We ran r2SCAN+rVV10 on Ta$_2$AlC(0001) on top of hexagonal GaN(0001)B, lattice match 3 (remark: this method failed a lab check: work of separation) and found that its work of separation is 4.42 J/m². We ran r2SCAN+rVV10 on hexagonal La(0001) on top of Ba$_3$W$_2$O$_9$(11-23) (remark: this method failed a lab check: work of separation) and found that its work of separation is 1.74 J/m².